First-principles data

V₄PdGa₃ (No. 115), double counting: fixed, bands: pbesol, kelvin: 600
functional: PBEsol+DMFT at 600 K with a fixed double counting
magnetic-ion character at the poorer band edge in DMFT, set to 0 if gapless or if a wide band determines the gap: 0.00 %
electronic heat capacity coefficient by DMFT: 27.2 mJ/(mol K²)

HfFeAl (No. 38)
functional: PBEsol+DMFT at 600 K with a fixed double counting
magnetic-ion character at the poorer band edge in DMFT, set to 0 if gapless or if a wide band determines the gap: 0.00 %
electronic heat capacity coefficient by DMFT: 32.4 mJ/(mol K²)

Sc₂Co (No. 140)
functional: PBEsol+DMFT at 600 K with a fixed double counting
magnetic-ion character at the poorer band edge in DMFT, set to 0 if gapless or if a wide band determines the gap: 0.00 %
electronic heat capacity coefficient by DMFT: 9.36 mJ/(mol K²)

η-TiNi₃
functional: PBEsol+DMFT at 600 K with a fixed double counting
magnetic-ion character at the poorer band edge in DMFT, set to 0 if gapless or if a wide band determines the gap: 0.00 %
electronic heat capacity coefficient by DMFT: 2.4 mJ/(mol K²)

Ti₂VC₃ (No. 71)
functional: r2SCAN+DMFT at 600 K with a fixed double counting
magnetic-ion character at the poorer band edge in DMFT, set to 0 if gapless or if a wide band determines the gap: 0.00 %
electronic heat capacity coefficient by DMFT: 5.10 mJ/(mol K²)

V9Cr3Ni4 (P-42m), double counting: fixed, bands: pbesol, kelvin: 600
functional: PBEsol+DMFT at 600 K with a fixed double counting
magnetic-ion character at the poorer band edge in DMFT, set to 0 if gapless or if a wide band determines the gap: 0.00 %
electronic heat capacity coefficient by DMFT: 126 mJ/(mol K²)

Ti3MoAl2 (P-3m1)
functional: PBEsol+DMFT at 600 K with a fixed double counting
magnetic-ion character at the poorer band edge in DMFT, set to 0 if gapless or if a wide band determines the gap: 0.00 %
electronic heat capacity coefficient by DMFT: 6.6 mJ/(mol K²)

Cr₄CH₃ (No. 166), double counting: fixed, bands: pbesol, kelvin: 600
functional: PBEsol+DMFT at 600 K with a fixed double counting
magnetic-ion character at the poorer band edge in DMFT, set to 0 if gapless or if a wide band determines the gap: 0.00 %
electronic heat capacity coefficient by DMFT: 28.8 mJ/(mol K²)

V₄PtGa₃ (No. 115), double counting: fixed, bands: pbesol, kelvin: 600
functional: PBEsol+DMFT at 600 K with a fixed double counting
magnetic-ion character at the poorer band edge in DMFT, set to 0 if gapless or if a wide band determines the gap: 0.00 %
electronic heat capacity coefficient by DMFT: 26.4 mJ/(mol K²)

NbNiAs₂ (No. 62)
functional: PBEsol+DMFT at 600 K with a fixed double counting
magnetic-ion character at the poorer band edge in DMFT, set to 0 if gapless or if a wide band determines the gap: 0.00 %
electronic heat capacity coefficient by DMFT: 4.08 mJ/(mol K²)

DyV₂Ga₄ (No. 139)
functional: PBEsol+DMFT at 600 K with a fixed double counting
remark: 4f levels left out
magnetic-ion character at the poorer band edge in DMFT, set to 0 if gapless or if a wide band determines the gap: 0.00 %
electronic heat capacity coefficient by DMFT: 13.65 mJ/(mol K²)

Ta2Mn3Fe (Cmcm)
functional: PBEsol+DMFT at 600 K with a fixed double counting
magnetic-ion character at the poorer band edge in DMFT, set to 0 if gapless or if a wide band determines the gap: 0.00 %
electronic heat capacity coefficient by DMFT: 49.2 mJ/(mol K²)

Mg3Hf2Ni2 (Cmmm)
functional: PBEsol+DMFT at 600 K with a fixed double counting
magnetic-ion character at the poorer band edge in DMFT, set to 0 if gapless or if a wide band determines the gap: 0.00 %
electronic heat capacity coefficient by DMFT: 7.91 mJ/(mol K²)

Mn2TiSi (Fm-3m), double counting: fixed, bands: r2scan, kelvin: 600
functional: r2SCAN+DMFT at 600 K with a fixed double counting
magnetic-ion character at the poorer band edge in DMFT, set to 0 if gapless or if a wide band determines the gap: 0.00 %
electronic heat capacity coefficient by DMFT: 22.0 mJ/(mol K²)

Fe₅Si₂B (No. 140)
functional: PBEsol+DMFT at 600 K with a fixed double counting
magnetic-ion character at the poorer band edge in DMFT, set to 0 if gapless or if a wide band determines the gap: 0.00 %
electronic heat capacity coefficient by DMFT: 69.6 mJ/(mol K²)

Mn₂Al₃ (No. 213)
functional: PBEsol+DMFT at 600 K with a fixed double counting
magnetic-ion character at the poorer band edge in DMFT, set to 0 if gapless or if a wide band determines the gap: 0.00 %
electronic heat capacity coefficient by DMFT: 12.0 mJ/(mol K²)

Y₅Ni₂ (No. 15)
functional: PBEsol+DMFT at 600 K with a fixed double counting
magnetic-ion character at the poorer band edge in DMFT, set to 0 if gapless or if a wide band determines the gap: 0.00 %
electronic heat capacity coefficient by DMFT: 21 mJ/(mol K²)

Hf2NiAl8 (P4/mmm)
functional: r2SCAN+DMFT at 600 K with a fixed double counting
magnetic-ion character at the poorer band edge in DMFT, set to 0 if gapless or if a wide band determines the gap: 0.00 %
electronic heat capacity coefficient by DMFT: 10.2 mJ/(mol K²)

Ti₂Ge (No. 140), double counting: fixed, bands: pbesol, kelvin: 600
functional: PBEsol+DMFT at 600 K with a fixed double counting
magnetic-ion character at the poorer band edge in DMFT, set to 0 if gapless or if a wide band determines the gap: 0.00 %
electronic heat capacity coefficient by DMFT: 4.44 mJ/(mol K²)

Sc₂Ni₃Ge₅ (No. 36)
functional: PBEsol+DMFT at 600 K with a fixed double counting
magnetic-ion character at the poorer band edge in DMFT, set to 0 if gapless or if a wide band determines the gap: 0.00 %
electronic heat capacity coefficient by DMFT: 10.8 mJ/(mol K²)

Y₉Fe₄Ni₂ (No. 2), double counting: fixed, bands: r2scan, kelvin: 600
functional: r2SCAN+DMFT at 600 K with a fixed double counting
magnetic-ion character at the poorer band edge in DMFT, set to 0 if gapless or if a wide band determines the gap: 0.00 %
electronic heat capacity coefficient by DMFT: 80 mJ/(mol K²)

HfTi₇ (No. 194), double counting: fixed, bands: pbesol, kelvin: 600
functional: PBEsol+DMFT at 600 K with a fixed double counting
magnetic-ion character at the poorer band edge in DMFT, set to 0 if gapless or if a wide band determines the gap: 0.00 %
electronic heat capacity coefficient by DMFT: 34.4 mJ/(mol K²)

Fe8Be8AlSi7 (I4mm), double counting: fixed, bands: r2scan, kelvin: 600
functional: r2SCAN+DMFT at 600 K with a fixed double counting
magnetic-ion character at the poorer band edge in DMFT, set to 0 if gapless or if a wide band determines the gap: 0.00 %
electronic heat capacity coefficient by DMFT: 19 mJ/(mol K²)

Co2Ge (Pnma)
functional: r2SCAN+DMFT at 600 K with a fixed double counting
magnetic-ion character at the poorer band edge in DMFT, set to 0 if gapless or if a wide band determines the gap: 0.00 %
electronic heat capacity coefficient by DMFT: 17.4 mJ/(mol K²)

Sc₂Re₂B₂C (No. 12)
functional: PBEsol+DMFT at 600 K with a fixed double counting
magnetic-ion character at the poorer band edge in DMFT, set to 0 if gapless or if a wide band determines the gap: 0.00 %
electronic heat capacity coefficient by DMFT: 4.06 mJ/(mol K²)

Ti₃ZnC₂ MAX phase
functional: PBEsol+DMFT at 600 K with a fixed double counting
magnetic-ion character at the poorer band edge in DMFT, set to 0 if gapless or if a wide band determines the gap: 0.00 %
electronic heat capacity coefficient by DMFT: 6.12 mJ/(mol K²)

Ti₄MoCo (No. 65)
functional: r2SCAN+DMFT at 600 K with a fixed double counting
magnetic-ion character at the poorer band edge in DMFT, set to 0 if gapless or if a wide band determines the gap: 0.00 %
electronic heat capacity coefficient by DMFT: 26.82 mJ/(mol K²)

Fe₆AlGe (No. 123)
functional: PBEsol+DMFT at 600 K with a fixed double counting
magnetic-ion character at the poorer band edge in DMFT, set to 0 if gapless or if a wide band determines the gap: 0.00 %
electronic heat capacity coefficient by DMFT: 251.2 mJ/(mol K²)

Ti₃C₂S (No. 194)
functional: PBEsol+DMFT at 600 K with a fixed double counting
magnetic-ion character at the poorer band edge in DMFT, set to 0 if gapless or if a wide band determines the gap: 0.00 %
electronic heat capacity coefficient by DMFT: 3.72 mJ/(mol K²)

BaNi₂As₄ (No. 70)
functional: PBEsol+DMFT at 600 K with a fixed double counting
magnetic-ion character at the poorer band edge in DMFT, set to 0 if gapless or if a wide band determines the gap: 0.00 %
electronic heat capacity coefficient by DMFT: 9.17 mJ/(mol K²)

Ti₂Mn₄NiAl₃ (No. 166), double counting: fixed, bands: r2scan, kelvin: 600
functional: r2SCAN+DMFT at 600 K with a fixed double counting
magnetic-ion character at the poorer band edge in DMFT, set to 0 if gapless or if a wide band determines the gap: 0.00 %
electronic heat capacity coefficient by DMFT: 80 mJ/(mol K²)

VCo₃Be₂ (No. 63), double counting: fixed, bands: r2scan, kelvin: 600
functional: r2SCAN+DMFT at 600 K with a fixed double counting
magnetic-ion character at the poorer band edge in DMFT, set to 0 if gapless or if a wide band determines the gap: 0.00 %
electronic heat capacity coefficient by DMFT: 3.0 mJ/(mol K²)